epsilon-Cu3Sn [Cmcm, orthorhombic] by DFT (r2SCAN) => density 9.15 g/cm³, energy above competing phases 31 meV/atom, cohesive energy 3.71 eV/atom, states at Fermi level 0.26 per eV per atom [observed: Cu3Sn (orthorhombic Cu3Ti type, Pmmn): density 8.9 g/cm³]
tetragonal EuCoSiN [P4/nmm, tetragonal] by DFT (r2SCAN) => field gradient Vzz (N) 0.09 ×10²¹ V/m², field gradient's asymmetry (N) 0.00, quadrupole coupling size (N) 0.044 MHz, highest NQR line (N) 0.033 MHz
Cs3Bi2PuS6 [C2/m] by hybrid DFT (HSE06) => calculated least direct gap 2.49 eV
monoclinic FrSc5Te8 [C2/m, monoclinic] by r2SCAN+rVV10 => field gradient Vzz (Fr) 17.6 ×10²¹ V/m², field gradient's asymmetry (Fr) 0.36
tetragonal PrPdIn2 [I4mm, tetragonal] by DFT (r2SCAN) => mean Bader charge (Pr) 1.42 e, mean Bader charge (Pd) -1.06 e, mean Bader charge (In) -0.18 e
monoclinic Ag2CdSnSe3S(111) surface [Cm, monoclinic], Ag-terminated, with Se beneath, from the bulk band edges by r2SCAN+rVV10 => surface ionization energy 5.53 eV
molysite (FeCl3) [R-3], at 600 K by r2SCAN+U+rVV10 => lattice thermal conductivity 1.6 W/(m K), isotopically pure lattice thermal conductivity 1.6 W/(m K), lattice thermal conductivity in 100 nm grains 1.4 W/(m K), lattice thermal diffusivity 0.92 mm²/s, isochoric heat capacity 1.76 MJ/(m³ K), heat capacity weighted anharmonic linewidth percent of frequency 6.5
orthorhombic SnGe3O8 [Immm, orthorhombic], Sn(Ge), 4f site at (0.25, 0.5, 0), at the chemical potential limit giving the lowest defect formation energy by r2SCAN with HSE06 band edges => formation energy with Fermi level at valence band top (charge 0) 0.34 eV
tetragonal Ba2LaUO6 [I4/m, tetragonal] by r2SCAN+U => electrons per atom (filled shells, U 6d) 1.6, band centre from the valence band top (filled shells, U 6d) -3.83 eV, electrons per atom (filled shells, U 5f) 2.6, band centre from the valence band top (filled shells, U 5f) -1.57 eV, electrons per atom (filled shells, O 2p) 4.8, band centre from the valence band top (filled shells, O 2p) -2.81 eV
orthorhombic HfFe3PtNi [Pmm2, orthorhombic], P = 2.5 GPa by MACE-MPA-0 (machine-learned potential) (remark: doubtful: it relaxed to a cell whose proportions differ from the given one's by over 8%) => volume 13.7 Å³/atom
Sc2ZnAl [P4/mmm] by MACE-MPA-0 (machine-learned potential) => formation energy -0.42 eV/atom
orthorhombic YNiB4 [Pbam, orthorhombic] by DFT (r2SCAN) => states at the Fermi level 0.29 per eV per atom
SnSe2 [R-3m] by r2SCAN + spin-orbit coupling (remark: The undoped crystal's own electrons and holes change the coefficient by 10 μV/K or more up to 10¹⁹ per cm³ at 600 K and up to 10²⁰ at 900 K, and the second set's often at heavier doping and lower temperature too. Those values, of which some even have their sign reversed, hang on the gap, and on giving electrons and holes the same relaxation time. r2SCAN usually makes a gap too narrow. HSE06 gives these bands a gap of 0.95 eV) => undoped Seebeck coefficient (300 K) -382 μV/K, undoped Seebeck coefficient (600 K) -202 μV/K, undoped Seebeck coefficient (900 K) -150 μV/K
hexagonal Co2AsTe [P-6m2, hexagonal] by DFT (r2SCAN) => magnetisation 0.44 T, spin polarisation at Fermi level -33 %
rhombohedral SbI3 [R-3] by r2SCAN0 => lattice constant a 7.726 Å, lattice constant c 21.847 Å [observed: a = 7.5, c = 20.93 Å (DO5)]
C6H8CdClO3P [C2/c] by r2SCAN+rVV10 => bulk over shear modulus 2.60, longitudinal sound speed 3.97 km/s, transverse sound speed 2.00 km/s, mean sound speed 2.25 km/s, Debye temperature 304 K, minimum lattice thermal conductivity 0.92 W/(m K)
orthorhombic BaSrMg [Imma, orthorhombic], with the lattice vectors of BaCaMg by MS-PBEl => density of states within about 0.2 eV of the Fermi level 1.367 states/eV per atom
rhombohedral Bi2Sb2Te3 [R-3m, rhombohedral], Pb(Bi), sublattice concentration 1/8 by DFT (r2SCAN) (remark: doubtful) => lattice constant c 43.38 Å
hexagonal HfTi3 [P63/mmc, hexagonal] by r2SCAN+rVV10 => work of adhesion to Zn(0001) by r2SCAN+rVV10 3.11 J/m², energy of the interface with Zn(0001) by r2SCAN+rVV10 -0.19 J/m², wetting ratio with Zn(0001) by r2SCAN+rVV10 2.61
triclinic barium trititanate (BaTi3O7) [P-1, triclinic] by DFT (r2SCAN) => magnetic moment 0.00 μB/atom
tetragonal ytterbium rhodium silicide (YbRh2Si2) [I4/mmm, tetragonal] by DFT (r2SCAN) => site moments (Yb) 0.25 μB
orthorhombic Pd6Cu5Sn [Cmmm, orthorhombic] by DFT (r2SCAN) => electrons per atom (filled shells, Pd 4d) 9.5, band centre from the Fermi level (filled shells, Pd 4d) -3.09 eV, electrons per atom (filled shells, Cu 3d) 9.8, band centre from the Fermi level (filled shells, Cu 3d) -2.26 eV, electrons per atom (filled shells, Sn 5s) 1.3, band centre from the Fermi level (filled shells, Sn 5s) -8.52 eV
orthorhombic CsSrGaSe3 [Cmcm, orthorhombic] by hybrid DFT (HSE06) => calculated least direct gap 2.13 eV, calculated band gap with spin-orbit coupling 2.10 eV
rhombohedral Li8TaNb7O24 [R3, rhombohedral], temp. 300 K by DFT (r2SCAN) => lattice thermal conductivity 3.7 W/(m K), isotopically pure lattice thermal conductivity 3.7 W/(m K), lattice thermal conductivity in 100 nm grains 3.0 W/(m K), lattice thermal diffusivity 1.3 mm²/s, isochoric heat capacity 2.97 MJ/(m³ K), heat capacity weighted anharmonic linewidth percent of frequency 3.0